First-principles data

We ran r2SCAN meta-GGA on Pb2MgIrO6 (P2_1/c) and found that its electric field gradient Vzz at Pb is -7.74 ×10²¹ V/m², its electric field gradient Vzz at Mg is -0.34 ×10²¹ V/m², its EFG asymmetry (Mg) is 0.76, its magnitude of CQ(Mg) is 1.62 MHz and its highest Mg NQR frequency is 0.447 MHz.

We ran r2SCAN meta-GGA on Fe5Pt4Au (P4/mmm) (remark: metallic, and in good metals electrons carry most of the heat) and found that its Pugh ratio (K/G) is 2.52, its speed of sound (longitudinal) is 4.59 km s⁻¹, its sound velocity vT (shear mode) is 2.34 km s⁻¹, its Debye velocity is 2.62 km s⁻¹, its Debye temp. is 323 K and its κ_min is 0.88 W/(m·K).

When Nb2Ru5CuB2 (P4/mbm) is calculated with r2SCAN meta-GGA, the reflectance at 450 nm is 57 %, the reflectance at 550 nm is 58 %, the reflectance at 633 nm is 58 % and the reflectance at 650 nm is 58 %.

We ran r2SCAN+rVV10 on Cs2N2S (C2/c) and found that its VB1–VB2 splitting is 0.00 eV.

When AlNbO4(110) [C2/m]/LaAlO3(110) [Pm-3m] is calculated with r2SCAN+rVV10 with HSE06 band edges, the valence-band offset (film minus the substrate) is -0.34 eV and the conduction-band offset (film minus the substrate) is -0.09 eV.

We ran HSE06 hybrid DFT on CsU(PO4)2 (C2/m) and found that its calculated lowest direct bandgap is 4.07 eV.

We ran r2SCAN meta-GGA on a neutral Ca vacancy in Ca2LaZn4Si4 (Immm) (Ca-rich) and found that its unrelaxed defect formation energy is 3.06 eV.

When TiO2(101) [I4_1/amd]/GaSe(0001) [P-6m2] is calculated with r2SCAN+rVV10 with HSE06 band edges, the valence-band offset (film minus the substrate) is -2.91 eV and the conduction-band offset (film minus the substrate) is -1.10 eV.

When Au2Al2SSe3 (C2) is calculated with GGA-PBEsol (remark: doubtful), the unit-cell parameter b is 5.971 Å, the unit cell dimension c is 5.891 Å and the ∠(a, c) of the conventional cell is 119.3 deg.

When V3Ni4Pt (I4/mmm) is calculated with r2SCAN meta-GGA, the heat of formation is -0.24 eV per atom.

We ran Eliashberg theory (on r2SCAN's linear response, with PBEsol's spin-orbit correction) on Y4BiS2 (Cmcm) and found that its Sommerfeld coefficient γ (r2SCAN, SOC-corrected where applicable) is 6.32 mJ/(mol K²), its Tc (anisotropic Eliashberg, r2SCAN, any SOC correction included) is 0.0 K, its electron-phonon interaction constant λ is 0.27, its superconducting Tc within the isotropic approximation to Eliashberg theory is 0.0 K, its electron–phonon coupling constant times mean square phonon energy (r2SCAN, including any spin–orbit correction) is 82 meV² and its r2SCAN logarithmically averaged phonon energy ħω_log, with the spin-orbit coupling correction if any is 11.9 meV.

When monolayer HfS2 on TiS2 is calculated with r2SCAN+rVV10 with HSE06 band edges (remark: this method failed a lab check: a barrier's change between two contacts, against spectra), the Schottky barrier to the conduction band is 0.935 eV and the Schottky barrier to the valence band is 1.119 eV.

When Ti3O (Cmmm) is calculated with HSE06 hybrid DFT, the heat of formation is -1.48 eV per atom.

We ran HSE06 hybrid DFT on BaHfTeSe2 (Pnma) and found that its calculated lowest direct bandgap is 0.99 eV and its calculated Eg (with SOC) is 0.76 eV.

When Sr3TeSe2 (P-3m1) (at T = 600 K) is calculated with r2SCAN+rVV10, the third-order force as a percentage of the second-order force for classical thermal displacements is 28, the four-phonon share of heat-carrying phonon scattering in per cent is 23 and the off-diagonal contribution to lattice thermal conductivity in percent is 5.

We ran HSE06 hybrid DFT on SrCaSi (Pnma) and found that its net magnetization is 0.00 μB per atom.

We ran r2SCAN meta-GGA on La2CuAgSi2 (P-6m2) (remark: metallic, and in good metals electrons carry most of the heat) and found that its electronic thermal conductivity at 300 K from the Wiedemann–Franz law (PBEsol) is 16 W/(m·K), its Pugh ratio (K/G) is 1.86, its speed of sound (longitudinal) is 4.80 km s⁻¹, its sound velocity vT (shear mode) is 2.68 km s⁻¹, its Debye velocity is 2.99 km s⁻¹, its Debye temp. is 314 K and its κ_min is 0.71 W/(m·K).

We ran r2SCAN meta-GGA on Ni5CuGa3 (P6_3/mcm) and found that its abs. cross section per particle volume (small sphere in water, 400–700 nm) is 24 μm²/μm³ and its abs. cross section per particle volume (small sphere in water, 700–1350 nm) is 5.7 μm²/μm³.

When RbKAl2Br8 (R-3) is calculated with r2SCAN with spin–orbit coupling, the valence-band spin splitting is 0.00 meV, the VB spin-splitting coefficient α is 0.00 eV Å, the SOC-induced conduction-band spin splitting is 0.00 meV and the conduction-band spin-splitting coefficient α is 0.00 eV Å.

We ran r2SCAN meta-GGA on Ni3Pt (I4/mmm) and found that its relative volume increase due to zero-point motion is 0.46 % of volume, its average atomic volume at 300 K is 12.00 Å3/atom, its ρ(300 K) is 12.84 g cm⁻³, its static-lattice bulk modulus is 224 GPa, its inverse compressibility at 0 K is 219 GPa and its inverse compressibility at 300 K is 213 GPa.

We ran HSE06 with spin–orbit coupling on conduction electrons in scheelite-type AgTcO4 and found that its Seebeck coefficient at 900 K and a carrier concentration of 1e+18 cm⁻³ is -716 μV K⁻¹, its Seebeck coefficient at 900 K and a carrier concentration of 1e+19 cm⁻³ is -518 μV K⁻¹, its Seebeck coefficient at 900 K and a carrier concentration of 1e+20 cm⁻³ is -321 μV K⁻¹ and its Seebeck coefficient at 900 K and a carrier concentration of 1e+21 cm⁻³ is -133 μV K⁻¹.

We ran r2SCAN with spin–orbit coupling on YbMgSn (P-62m) (remark: The undoped crystal's own electrons and holes change the coefficient by 10 μV/K or more up to 10²¹ per cm³ at 300 K, up to 10²¹ at 600 K and up to 10²¹ at 900 K, and the second set's often at heavier doping and lower temperature too. Those values, of which some even have their sign reversed, hang on the overlap, and on giving electrons and holes the same relaxation time. r2SCAN can close a real gap; The holes are so heavy that they may hop rather than move in bands, which the calculation assumes) and found that its intrinsic a-axis thermopower at 300 K is -90 μV K⁻¹, its intrinsic a-axis thermopower at 600 K is -114 μV K⁻¹, its intrinsic a-axis thermopower at 900 K is -92 μV K⁻¹, its Seebeck coefficient Sc of the undoped material at 300 K is -123 μV K⁻¹, its Seebeck coefficient Sc of the undoped material at 600 K is -113 μV K⁻¹ and its Seebeck coefficient Sc of the undoped material at 900 K is -89 μV K⁻¹.

When the interface between Cu and BP(110) is calculated with r2SCAN with HSE06 band edges (remark: this method failed a lab check: a barrier's change between two contacts on one III–V crystal; this method failed a lab check: a barrier's change between two nitrides or other such compounds on Si or Ge), the Schottky barrier to the conduction band is 1.26 eV and the Schottky barrier to the valence band is 0.68 eV.

When Na2Li2IrO4 (C2/m) is calculated with GGA-PBEsol, the incompressibility is 75 GPa.

When BaBiO3 (Imma) is calculated with r2SCAN meta-GGA, the visible light transmittance of a 10 nm film is 91 %, the spectral width of the indefinite-permittivity range is 0.06 eV and the mean ε2 over 800–2500 nm (interband only, no Drude term) is 0.04.

When VPt2Te6 (P-3m1) is calculated with r2SCAN+D3(BJ), the heat of formation is -0.44 eV per atom.

When CaLaPt4In2 (P-6m2) is calculated with r2SCAN meta-GGA, the electric field gradient Vzz at Ca is -1.78 ×10²¹ V/m², the EFG asymmetry (Ca) is 0.00, the magnitude of CQ(Ca) is 1.75 MHz, the highest Ca NQR frequency is 0.375 MHz, the electric field gradient Vzz at La is -7.01 ×10²¹ V/m² and the EFG asymmetry (La) is 0.00.

We ran r2SCAN meta-GGA on Hf2Pd2Zn3 (C2/m) and found that its ε2^inter(0.5 eV) is 69, its ε2^inter(0.75 eV) is 51, its ε2^inter(1 eV) is 40, its ε2^inter(1.25 eV) is 33, its ε2^inter(1.5 eV) is 26 and its ε2^inter(2 eV) is 17.

We ran r2SCAN meta-GGA on CaGaN (P4_2/mmc) and found that its density ρ is 4.085 g cm⁻³, its nearest-neighbor distance averaged over all atoms is 2.148 Å, its unit-cell edge length a is 3.884 Å, its unit cell dimension c is 6.674 Å and its ⟨dNN⟩ (Ga site, 2-fold coordination) is 1.942 Å. In the lab, CaGaN (phase not stated) shows a density of 4.29 g/cm³ (tetragonal).

When Ba4AsSe3 (I4/mmm) is calculated with r2SCAN+rVV10, the heat of formation is -2.02 eV per atom.

We ran r2SCAN meta-GGA on Ti5Rh4Ga (P4/mmm) and found that its Ga 4p PDOS per atom integrated over occupied states is 2.5 and its Ga 4p-band center vs. EF (occupied states) is -3.38 eV.

When non-crystalline Si0.56Zr0.23B0.21O1.895 is calculated with r2SCAN+rVV10 (remark: a learned potential made the glass), the density ρ is 2.84 g cm⁻³.